Calculated properties

According to full matrix elements in PBEsol, on HSE06's bands, RbH [Pm-3m] (carriers: holes) has a full-matrix-element hole mobility of 140 cm²/(V s).
At the full matrix elements in PBEsol, on HSE06's bands level, BeO [P42/mnm] (carriers: holes) shows a full-matrix-element hole mobility of 88 cm²/(V s).
According to full matrix elements in PBEsol, on HSE06's bands, K2HgO2 [I4/mmm] (carriers: holes) has a full-matrix-element hole mobility of 2 cm²/(V s).